Task: estimate the MACE-MPA-0 (machine-learned potential) result for half-Heusler ErPdBi.
Answer: unit-cell volume (Z = 4) 297.1 Å³

Q: What does r2SCAN+rVV10 give for NaOH (space group P4/nmm)?
A: The unit-cell volume is 60.66 Å³ and the number of atoms in the cell is 6.

Q: What does PET-OMat-S (machine-learned potential) give for Ag3Zn3Si2 (space group Pmm2) (remark: doubtful: it relaxed to a cell whose proportions differ from the given one's by over 8%)?
A: The unit-cell volume is 130.6 Å³ and the number of atoms in the cell is 8.

Task: estimate the r2SCAN+rVV10 result for BiSbAs2 (space group R3m).
Answer: unit-cell volume (hexagonal axes) 322.7 Å³ and number of atoms in the cell 12

Task: estimate the PBEsol result for rutile vanadium dioxide (space group P42/mnm).
Answer: unit-cell volume 57.84 Å³ and number of formula units Z 2

Task: estimate the PBEsol result for ZnPb2Sn2Te5 (space group Imm2).
Answer: unit-cell volume 604.6 Å³, number of atoms in the cell 20 and volume per atom 30.23 Å³

Task: estimate the PET-OMAD-S (machine-learned potential) result for Ba2NCl (space group R-3m).
Answer: unit-cell volume (hexagonal axes) 324.0 Å³ and number of atoms in the cell 12

Task: estimate the SevenNet-l3i5 (machine-learned potential) result for TaWAs2 (space group Pmn21).
Answer: unit-cell volume 136.7 Å³ and number of atoms in the cell 8

Task: estimate the HSE06 result for Co2B (space group I4/mcm).
Answer: unit-cell volume 104.1 Å³, number of atoms in the cell 12 and volume per atom 8.675 Å³

Q: What does r2SCAN give for Fe3CrO6 (space group Cm)?
A: The unit-cell volume is 215.6 Å³ and the number of formula units Z is 2.

Task: estimate the MACE-MPA-0 (machine-learned potential) result for Al2NP (space group Ima2).
Answer: unit-cell volume 481.3 Å³ and number of atoms in the cell 32

Q: What does r2SCAN give for La2O2Se (space group P63/mmc)?
A: The unit-cell volume is 209.2 Å³, the number of atoms in the cell is 10 and the volume per atom is 20.92 Å³.